compound & system & method & d_max from Cd to its first coordination shell [Å] & strain perpendicular to the (100) plane [%] \\
\hline
orthorhombic CdP2 & (100) in-plane biaxial strain of -1% & hybrid DFT (HSE06) & 2.608 & 0.823 \\